With r²SCAN, we obtain for a slab model of the (100) surface of Bi2 Ca1 F8 (film thickness ~8 Å, plane indexed on the ordered lattice, Cl replacing the outermost F atoms) an electron affinity of 4.56 eV.
With r2SCAN+rVV10, we obtain for the Ag1 Hg2 In1 S4 (101) surface (space group I4̄2m, #121) (half a layer of Ag termination above S, from the bulk band edges) a surface electron affinity of 5.68 eV.
Calculations on a slab model of the (100) surface of Ca4 Ge1 S5 (~9 Å thick, indexed on the ordered crystal's axes) with PBEsol yield an electron affinity of 2.19 eV.
With r²SCAN, we obtain for the As4 Cd1 Ge2 Zn1 (100) surface (space group I4̄, #82) (2 As termination above CdZnGe₂, from the bulk band edges) a surface electron affinity of 4.58 eV.